DFT results

GGA-PBEsol gives orthorhombic FeCN2 (iron cyanamide) [#63] a unit cell volume of 154.6 Å³ and a number of formula units Z of 4.
GGA-PBE gives fcc elemental rhodium a unit-cell volume of 56.17 Å³, a number of atoms in the cell of 4 and a volume per atom of 14.04 Å³.